Calculated properties

With DFT (r2SCAN), we obtain for TaW8Re4Si26 (space group I4/m) an E_f of -0.30 eV per atom. With r2SCAN+rVV10, we obtain for CsCdTlCl6 (space group P312, No. 149) (-0.75% biaxial strain in the (0001) plane) a cell volume per atom of 33.7 A^3/atom. With DFT (PBEsol), we obtain for LaLuGeN2O2 (space group P3m1) (remark: doubtful: the cell is unstable against strain in DFT) an elastic tensor component C11 of 151.9 GPa, an elastic tensor component C12 of 81.46 GPa, an elastic tensor component C13 of 79.15 GPa, an elastic tensor component C33 of 232.3 GPa and an elastic tensor component C44 of -10.27 GPa. With DFT (r2SCAN), we obtain for La2Ir7 (space group R-3m, No. 166) a cell volume per atom of 18.3 A^3/atom. With r2SCAN + SOC, we obtain for hole-type charge carriers in BaIr4S8 (space group C2/m, No. 12) (remark: The undoped crystal's own electrons and holes change the coefficient by 10 μV/K or more up to 10¹⁹ per cm³ at 900 K, and the second set's often at heavier doping and lower temperature too. Those values hang on the gap, and on giving electrons and holes the same relaxation time. r2SCAN usually makes a gap too narrow. HSE06 gives these bands a gap of 1.61 eV) a Seebeck coefficient at room temperature and a carrier concentration of 1e+18 cm⁻³ of 652 μV K⁻¹, a Seebeck coefficient at room temperature and a carrier concentration of 1e+19 cm⁻³ of 456 μV K⁻¹, a Seebeck coefficient at room temperature and a carrier concentration of 1e+20 cm⁻³ of 270 μV K⁻¹ and a Seebeck coefficient at room temperature and a carrier concentration of 1e+21 cm⁻³ of 106 μV K⁻¹. Calculations on LaNiSb (space group P-6m2, No. 187) with DFT (r2SCAN) yield a σ_abs/V for a small spherical nanoparticle in water at λ = 400–700 nm of 16 μm²/μm³ and a σ_abs/V for a small spherical nanoparticle in water at λ = 700–1350 nm of 6.2 μm²/μm³. Calculations on Ca4PTe2Cl (space group I4/mmm, No. 139) with AK13 (remark: doubtful) yield a hole effective mass m_h* harmonically averaged over directions of 1.412 m₀. Calculations on Cl on O's site in ZnSeO3 (space group Pnma) (site 8d at 0.19 0.08 0.37) with r2SCAN with HSE06 band edges yield a FWHM at room temperature of the luminescence from hole capture by a centre of charge 0 of 0.65 eV. Calculations on a nitrogen-for-oxygen substitution in SrCa5O6 (space group C2/m, No. 12) (site 4i at 0.26 0 0.74) with r2SCAN with HSE06 band edges (remark: further charges may be stable) yield an E_c − ε(+3/+1) of 4.70 eV, an ε(+1/0) − E_v of 1.08 eV, an E_c − ε(+1/0) of 4.11 eV, an ε(0/-1) − E_v of 2.56 eV and an E_c − ε(0/-1) of 2.64 eV. With DFT (PBEsol), we obtain for ordered Sr0.5Ca1.5Zn (space group P4/mmm, No. 123) (remark: doubtful) a Drude ħω_p (c-axis component) of 3.131 eV. With PBEsol+D3(BJ), we obtain for rhombohedral As (-1.2% biaxial strain in the (0001) plane) (remark: doubtful: it relaxed to a cell whose proportions differ from the given one's by over 8%) a lowest zone-centre optic mode frequency (negative when imaginary) of 168.2 cm^-1. With DFT (r2SCAN), we obtain for Fe7Pd (space group Im-3m, No. 229) a density of electronic states g(E) within roughly 0.2 eV on either side of the Fermi level of 0.469 states/eV per atom, a DOS spin polarization near E_F of -43.78 % and a largest single-site spin moment (m_max) of 2.960 Bohr magnetons. With r2SCAN+U+rVV10, we obtain for Rb3K3CrI8 (space group C2/m) an E_hull of 41 meV atom⁻¹, a mass density of 3.41 g/cc and a ΔE_f with SOC of -1.422 eV per atom. Calculations on Ni4BiSn2Sb (space group I4/mmm, No. 139) with SOGGA11 yield a density of electronic states g(E) within roughly 0.2 eV on either side of the Fermi level of 0.729 states/eV per atom. Calculations on a silicon-for-aluminum substitution in ordered AlSb0.125As0.875 (space group F-43m, No. 216) (site 16e at 0.13 0.13 0.13) with r2SCAN with HSE06 band edges yield an ε(+1/0) − E_v of 1.62 eV and an E_c − ε(+1/0) of 0.03 eV. Calculations on Zr18.8La9.4Ti6.6O65.1 glass with r2SCAN+rVV10 (remark: a learned potential made the glass) yield a harmonic phonon specific heat at 100 K of 0.182 kJ/(kg K), a harmonic phonon specific heat at 150 K of 0.277 kJ/(kg K), a harmonic phonon specific heat at 200 K of 0.350 kJ/(kg K), a harmonic phonon specific heat at 250 K of 0.402 kJ/(kg K), a harmonic phonon specific heat at room temperature of 0.439 kJ/(kg K) and a harmonic phonon specific heat at 400 K of 0.486 kJ/(kg K). Calculations on Ba2ZnP2 (space group Ibam, No. 72) (at 600 K) with r2SCAN+rVV10 yield a median mean free path of heat-carrying phonons of 17 nm, a median v_g of heat-carrying phonons of 2.0 km/s and a median lifetime of the phonons responsible for heat conduction of 7.1 ps. Calculations on Sm2OS2 (space group P21/c, No. 14) (at 300 K) with DFT (r2SCAN) yield a median mean free path of heat-carrying phonons of 42 nm, a median v_g of heat-carrying phonons of 2.3 km/s and a median lifetime of the phonons responsible for heat conduction of 16 ps. With DFT (r2SCAN), we obtain for Li2MnHf2Se6 (space group C2/m) an E_hull of 15 meV atom⁻¹, an E_coh of 4.53 eV per atom, a mass density of 6.10 g/cc and a ΔE_f with SOC of -1.412 eV per atom. With r2SCAN+rVV10, we obtain for Sr2AlSbO6 (space group Fm-3m, No. 225) a work of adhesion to Ag(001) (r2SCAN+rVV10) of 1.20 J m-2 and a ratio of work of adhesion to work of cohesion for the interface with Ag(001) (DFT, r2SCAN+rVV10) of 0.47. With DFT (r2SCAN), we obtain for Ca2LaRuO6 (0 1 0) (space group Pc, No. 7) (O-terminated, with O and CaO beneath, from the bulk band edges) a surface EA of 4.01 eV. Calculations on C20H28Cd3N2O20 (space group P-1, No. 2) with r2SCAN+rVV10 yield a K_0 of 32 GPa. Calculations on Co4SnSi7 (space group P-43m) with DFT (r2SCAN) yield a cell volume per atom of 13.4 A^3/atom. With MACE-MPA-0 (machine-learned potential), we obtain for TaNiIr2 (space group I-4m2, No. 119) an elastic tensor component C44 of 175.0 GPa, a Poisson's ratio from the Hill-averaged bulk and shear moduli of 0.302, a longitudinal wave speed c_L in a polycrystal of 5.218 km/s, a polycrystalline transverse sound velocity of 2.776 km/s and a Debye temperature derived from elastic moduli of 380.1 K. With r2SCAN+rVV10, we obtain for InZrSe2 (space group C2/m) an In-5s N(E_F) per eV per In atom of 0.089, an In-5p N(E_F) per eV per In atom of 0.66, a Zr-4d N(E_F) per eV per Zr atom of 0.88 and a Se-4p N(E_F) per eV per Se atom of 0.11. Calculations on hydrogen at an interstitial site in CaAl2SiO6 (space group Cc, No. 9) (in the growth that favours it most) with r2SCAN with HSE06 band edges yield a formation energy at the VBM for charge state +1 of -2.19 eV and a formation energy at the VBM for charge state -1 of 6.59 eV. Calculations on electrons in LiGaMo2O8 (space group P-1) with HSE06 + SOC (remark: The electrons are so heavy that they may hop rather than move in bands, which the calculation assumes) yield a max. power factor/τ (T = 300 K) of 8.2 ×10¹⁰ W/(m K² s), a max. power factor/τ (T = 600 K) of 9.9 ×10¹⁰ W/(m K² s) and a max. power factor/τ (T = 900 K) of 10 ×10¹⁰ W/(m K² s). Calculations on AuSe2O5 (space group C2/c, No. 15) with r2SCAN+rVV10 yield an Au spin moment magnitude (with SOC) of 0.39 Bohr magnetons. With r2SCAN + SOC, we obtain for FeCo5 (space group P-3m1, No. 164) a spin magnetisation of 2.17 T. With r2SCAN+rVV10, we obtain for a Ti5Al2C3 (0001)/LiTl (111) stack a W_sep of 2.53 J m-2, a shortest nearest-neighbour distance across the interface of 2.83 Å and a Φ(Ti5Al2C3) − Φ(LiTl) of 0.78 eV. Calculations on Na4BeP2 (space group R-3m, No. 166) with r2SCAN + SOC yield an energy separation of the spin-split valence bands of 0.00 meV, a valence-band spin-splitting coefficient α of 0.00 eV Å, an energy separation of the spin-split conduction bands of 0.00 meV and a CB spin-splitting coefficient α of 0.00 eV Å. Calculations on ordered Sn0.25Si0.75 (space group P-3m1, No. 164) (at 6 GPa) with DFT (r2SCAN) yield an a-axis length of 3.932 Å, a c-axis lattice parameter of 13.10 Å, a mass density of 3.843 g/cc, an average nearest-neighbor distance of 2.368 Å, a distance from tin to the closest atom in its first coordination shell of 2.479 Å and a distance from tin to the furthest atom in its first coordination sphere of 2.546 Å.